r2SCAN shifted to the HSE06 gap gives ThCN (#12) a refractive index at long wavelengths of 2.50, an electronic permittivity of 6.26, a refractive index at 589 nm of 2.63, a birefringence at long wavelengths of 0.188, a birefringence at 589 nm of 0.227 and an onset of direct absorption at 1 per μm of 3.09 eV.
r2SCAN shifted to the HSE06 gap predicts that Na3PaS4 (P2/c) has a refractive index at long wavelengths of 2.22, an electronic permittivity of 4.92, a refractive index at 589 nm of 2.37, a birefringence at long wavelengths of 0.120, a birefringence at 589 nm of 0.162 and a Abbe number of 9.2.
r2SCAN+U shifted to the HSE06 gap gives Y4NiMn3O12 (#2) a refractive index at long wavelengths of 2.40, an electronic permittivity of 5.76, a refractive index at 589 nm of 2.75, a birefringence at long wavelengths of 0.133, a birefringence at 589 nm of 0.506 and an onset of direct absorption at 1 per μm of 1.83 eV.
r2SCAN+rVV10 shifted to the HSE06 gap gives monoclinic cesium trichlorostannate a refractive index at long wavelengths of 1.89, an electronic permittivity of 3.58, a refractive index at 589 nm of 1.97, a birefringence at long wavelengths of 0.103, a birefringence at 589 nm of 0.142 and a Abbe number of 16.